MgCd2ZnTe4 (space group I-4); r²SCAN; bulk elastic modulus: 42 GPa
ZnB2GeN4 (space group I-42m); PET-OMat-S (machine-learned potential); bulk elastic modulus: 245 GPa